Na2SrCoO4 [I-42m] / r2SCAN+U / cell volume per atom 13.7 Å3/atom
Mg(0001) [P63/mmc] grown on BN(0001) [P63/mmc] / r2SCAN+rVV10 (remark: this method failed a lab check: work of separation) / work of separation W_sep 0.245 J/m2
Fr3OI [P63/mmc] / PBEsol / elastic stiffness coefficient c44 3.10 GPa / Poisson's ratio (Voigt–Reuss–Hill average) 0.281 / polycrystalline longitudinal elastic wave velocity vl 1.685 km/s / S-wave velocity of the polycrystalline material 0.930 km/s / θD^el 89.36 K
SrLaCuTe2S [Cmcm] / HSE06 + SOC / intrinsic Seebeck coefficient at 600 K with DOS scattering -143 uV/K / intrinsic Seebeck coefficient at 900 K with DOS scattering -225 uV/K
amorphous GeO2, interstitial O, mean over sites / HSE06 (remark: this method failed its lab check; a learned potential made the glass) / ε(0/1+) − Ev 1.59 eV / Ec − ε(0/1+) 3.64 eV / ε(1-/0) − Ev 3.71 eV / Ec − ε(1-/0) 1.51 eV / ε(2-/1-) − Ev 3.00 eV / Ec − ε(2-/1-) 2.23 eV
2H-BaNiO3, substitutional vanadium on the Ni site, 1 in 6 / LDA+U / calculated widest band gap in the vicinity of the Fermi level 1.106 eV / calculated E_gap (HOMO-LUMO) 0.000 eV
BiTaO4 [Pnna], Ta vacancy, in the growth that favours it most / r2SCAN with HSE06 band edges / ΔHf (EF = E_VBM + Eg/2) 4.57 eV
Ti3Pt [Pm-3n] / r2SCAN / root-mean-square displacement of Ti along one axis at 298 K 0.076 angstrom / root-mean-square displacement of Pt along one axis at 298 K 0.064 angstrom
Sc2Pt9Ag [P4/mmm] / r2SCAN / ratio of absorption cross-section to particle volume for a small sphere suspended in water at wavelengths of 400 to 700 nm 11 μm²/μm³ / ratio of absorption cross-section to particle volume for a small sphere suspended in water at wavelengths of 700 to 1350 nm 5.1 μm²/μm³
Co2Al4O9 [P-3c1], temperature: 300 / Boltzmann equation in r2SCAN / average lattice thermal conductivity at room temperature from the Boltzmann transport equation with r2SCAN 33.83 W/mK / minimum over directions of the r2SCAN lattice thermal conductivity (LTC) at room temperature 33.7 W/mK / lattice thermal conductivity anisotropy ratio κ_max/κ_min at room temperature (BTE, r2SCAN) 1.02 / mean fractional phonon linewidth at room temperature from r²SCAN Boltzmann transport calculations 0.50 % / wave-like tunneling fraction of the lattice thermal conductivity at room temperature from the Boltzmann transport equation with r2SCAN 2.00 %
marcasite-type FeSe2 / rVV10 / spin magnetic moment of Fe 0.00 Bohr magnetons
SrSmAlO4 [I4mm] / r2SCAN / cell volume per atom 12.1 Å3/atom
MnAu6Al [I4/mmm] / r2SCAN / Mn 3d orbital occupancy per atom 5.5 / occupied Mn 3d band center relative to the Fermi level -3.37 eV / Au 5d orbital occupancy per atom 9.7 / occupied Au 5d band center relative to the Fermi level -4.75 eV / Al 3p orbital occupancy per atom 2.6 / occupied Al 3p band center relative to the Fermi level -4.51 eV
NaLiS [P4/nmm] / r2SCAN+rVV10 / heat of formation -1.41 eV/atom
CaAgGa2Al [I-4m2] / r2SCAN / Ga–Ga nearest-neighbor distance 2.46 angstrom / closest Ag–Ga contact distance 2.62 angstrom / closest Ga–Al contact distance 2.62 angstrom / closest Ca–Ga contact distance 3.23 angstrom
Sr13Al14 [C2/m] / r2SCAN / g(EF) 0.40 per eV per atom